When GdCrI6 [No. 5] is calculated with r2SCAN+U+rVV10, the volume is 39.0 Å³/atom.
We ran HSE on Ba2CrSbO6 [No. 225] (-0.75% biaxial strain in the (111) plane) and found that its lattice constant a is 8.009 Å, its density is 7.040 g/cm³, its mean distance to the nearest neighbour is 2.156 Å, its shortest distance from Ba to its first shell of neighbours is 2.821 Å, its longest distance from Ba to its first shell of neighbours is 2.842 Å and its strain normal to the (111) plane is 0.402 %.
When C5H2Br2S3 [No. 14] is calculated with r2SCAN+rVV10 shifted to the HSE06 gap, the onset of direct absorption at 1 per μm is 3.96 eV, the theoretical onset above band gap is 0.21 eV, the onset of direct absorption at 10 per μm is 4.14 eV, the direct absorption at 589 nm is 0.00 per μm and the efficiency of an ideal solar cell 0.5 μm thick by direct absorption is 0.1 %.
We ran r2SCAN+rVV10 on Au3Sb2F18 [P21/c] and found that its nearest neighbours (Sb–F) is 1.87 Å and its nearest neighbours (Au–F) is 1.89 Å.
We ran PET-OMat-S+D3(BJ) (machine-learned potential) on CsZnAs [No. 187] and found that its volume is 30.5 Å³/atom.
We ran PET-OMat-S (machine-learned potential) on HfPtIn5 [No. 123] and found that its formation energy is -0.19 eV/atom.
When Ca2PtZn6 [No. 164] is calculated with r²SCAN, the bulk modulus is 75 GPa.
When Ti4Co5Ga [No. 123] is calculated with r2SCAN + SOC, the spin magnetisation is 0.36 T.
We ran r²SCAN on Li3AgH4S4 [No. 3] and found that its hole mass (harmonic mean over directions) is 1.062 m_e.
When Co2PtNi [No. 47] is calculated with r²SCAN, the formation energy is -0.08 eV/atom.
We ran r²SCAN on Hf2Pd2InSb [I-42d] and found that its energy above hull is 0.0 meV/atom, its cohesive energy is 5.05 eV/atom, its density is 10.57 g/cm³ and its formation energy with spin-orbit coupling is -0.733 eV/atom.
When Cu2MnSiSe4 [No. 31] (at 300 K) is calculated with r²SCAN, the lattice thermal conductivity is 3.3 W/(m K), the isotopically pure lattice thermal conductivity is 3.3 W/(m K), the lattice thermal conductivity in 100 nm grains is 1.7 W/(m K), the lattice thermal diffusivity is 1.8 mm²/s, the isochoric heat capacity is 1.78 MJ/(m³ K) and the heat capacity weighted anharmonic linewidth percent of frequency is 2.5.
We ran r²SCAN on La2Pt3AuSb4 [No. 115] and found that its electrons per atom (filled shells, Au 5d) is 9.6, its band centre from the Fermi level (filled shells, Au 5d) is -5.38 eV, its electrons per atom (filled shells, Sb 5s) is 1.6, its band centre from the Fermi level (filled shells, Sb 5s) is -10.17 eV, its electrons per atom (filled shells, Sb 5p) is 3.4 and its band centre from the Fermi level (filled shells, Sb 5p) is -4.14 eV.
When Pu2AsS [No. 166] is calculated with r²SCAN, the states at Fermi level with spin-orbit coupling is 1.91 per eV per atom.
We ran r2SCAN+rVV10 on La2MgCoSb [P4/mmm] and found that its field gradient Vzz (La) is 19.4 ×10²¹ V/m², its field gradient's asymmetry (La) is 0.76, its quadrupole coupling size (La) is 96.7 MHz, its highest NQR line (La) is 19.5 MHz, its field gradient Vzz (Mg) is -5.09 ×10²¹ V/m² and its field gradient's asymmetry (Mg) is 0.00.
When V3Mo2Cr2 [No. 12] is calculated with r²SCAN, the field gradient Vzz (Mo) is 0.71 ×10²¹ V/m², the field gradient's asymmetry (Mo) is 0.42, the quadrupole coupling size (Mo) is 0.380 MHz, the highest NQR line (Mo) is 0.110 MHz, the field gradient Vzz (Cr) is 1.09 ×10²¹ V/m² and the field gradient's asymmetry (Cr) is 0.37.
When IrRu7 [No. 225] is calculated with TM, the theoretical band gap is 0.00 eV.
When Cu2PtO5 [C2/c] is calculated with r²SCAN, the states at Fermi level with spin-orbit coupling is 0.23 per eV per atom and the cohesive energy with spin-orbit coupling is 3.96 eV/atom.
We ran r2SCAN+rVV10 on the (201) surface of Tl2Sb2TeSeS2 [P-1] and found that its surface energy is 0.26 J/m2.
We ran r2SCAN+rVV10 on Ca2BN [C2/m] and found that its elastic constant (C46) is 2.1 GPa.
We ran r2SCAN+rVV10 on C12H8CoN2O6 [No. 15] and found that its shear modulus is 10.7 GPa, its Young's modulus is 28.1 GPa, its Poisson ratio is 0.32, its density is 1.97 g/cm³, its hydrostatic bulk modulus is 21.7 GPa and its universal anisotropy index is 2.7.
We ran r²SCAN on CsHgZnF6 [No. 74] and found that its nearest neighbours (Zn–F) is 1.93 Å, its nearest neighbours (Hg–F) is 2.18 Å and its nearest neighbours (Cs–F) is 3.24 Å.
We ran rev-vdW-DF2 on TaSiP [No. 129] and found that its volume is 15.2 Å³/atom.
We ran r²SCAN on RbKF6 [C2/m] and found that its quadrupole coupling size (K) is 4.64 MHz and its highest NQR line (K) is 2.34 MHz.